Simulation summary

[r²SCAN] tetragonal Zn11Rb (#141): formation energy = -0.03 eV per atom
[AM05] orthorhombic Cu2Ni (#63): density of states within about 0.2 eV of the Fermi level = 0.484 states/eV per atom
[HSEsol] monoclinic VSrO3(010) surface (#11), d_slab = 5.9 Å: net magnetic moment = 0.20 μB per atom
[r²SCAN] orthorhombic Co2MgY2 (#71): electrons per atom (filled shells, Y 4d) = 2.3, band centre from the Fermi level (filled shells, Y 4d) = -1.75 eV, electrons per atom (filled shells, Co 3d) = 7.9, band centre from the Fermi level (filled shells, Co 3d) = -1.77 eV
[PBEsol] cubic Co3Ge (#221): volume = 10.8 Å³ per atom
[r²SCAN] Sc3GaCN (P-3m1): field gradient Vzz (Ga) = -19.2 ×10²¹ V/m², field gradient's asymmetry (Ga) = 0.00, quadrupole coupling size (Ga) = 79.3 MHz, highest NQR line (Ga) = 39.7 MHz, field gradient Vzz (C) = -0.38 ×10²¹ V/m², field gradient's asymmetry (C) = 0.00
[PET-MAD-S 1.6 (machine-learned potential)] cubic Mo2MgS4 (#227): shear modulus (Hill average) = 5.07 GPa, Young's modulus (Hill average) = 14.96 GPa, elastic constant C11 = 106.1 GPa, elastic constant C12 = 95.51 GPa, elastic constant C44 = 4.92 GPa, Poisson's ratio (Hill average) = 0.475
[r²SCAN] hexagonal Ga2Pt4ZrSc (#187): formation energy = -1.10 eV per atom